Computed values

At the r2SCAN+rVV10 level, BSe in R-3m shows an interlayer slip barrier per unit area of 1.79 meV/Å² and a barrier height for layer gliding (at the higher-barrier gap where there are two) of 1.79 meV/Å².